Simulation summary

We ran r²SCAN on Ni3CaB2 [P6/mmm, no. 191] and found that its ρ is 6.03 g cm⁻³, its formation energy with respect to competing phases is 30 meV per atom, its cohesive energy E_c is 5.09 eV per atom and its DOS at E_F is 0.42 per eV per atom.